Computed values

r2SCAN predicts that IrSbTe (P213) has a ⟨ε_static⟩ of 23.3, an average polar optical phonon (POP) energy of 24 meV and a mean phonon energy of 19 meV.
r2SCAN predicts that SrSi6N8 (Imm2) has a ⟨ε_static⟩ of 12.7, an average polar optical phonon (POP) energy of 54 meV and a mean phonon energy of 70 meV.
r2SCAN predicts that ordered CaSe0.5S0.5 (R-3m) has a ⟨ε_static⟩ of 11.2, an average polar optical phonon (POP) energy of 38 meV and a mean phonon energy of 22 meV.
r2SCAN gives InGa7As8 (F-43m) a ⟨ε_static⟩ of 14.1, an average polar optical phonon (POP) energy of 34 meV and a mean phonon energy of 22 meV.
r2SCAN gives ordered Ga0.5Al0.5Sb (I-42d) a ⟨ε_static⟩ of 13.4, an average polar optical phonon (POP) energy of 32 meV and a mean phonon energy of 22 meV.
r2SCAN gives zincite (zinc(II) oxide) a ⟨ε_static⟩ of 9.0, an average polar optical phonon (POP) energy of 70 meV and a mean phonon energy of 40 meV. As measured, ZnO (P63mc) has a static permittivity of 9.26.